formula  space group  method  average frequency of the IR-active modes [1/cm]
GaFeBi2O6  Pc, No. 7  derived from displacements and Berry phases for the dielectric response (r²SCAN+U)  136